First-principles data

Sb6S2Te7 (C2/m)
functional: HSE06
conventional cell volume (30 atoms): 984.4 Å³

Si3 Sn1 (P3m1, #156)
functional: PBE
unit cell volume (8 atoms): 191.3 Å³
volume per atom: 23.92 Å³

C1 Co1 Ga1 Mo1 (P-3m1, #164)
functional: HSE06
unit cell volume (8 atoms): 92.26 Å³
volume per atom: 11.53 Å³

Cd2 Pd1 (P-3m1, #164)
functional: r2SCAN
cell volume: 56.14 Å³
number of atoms in the cell: 3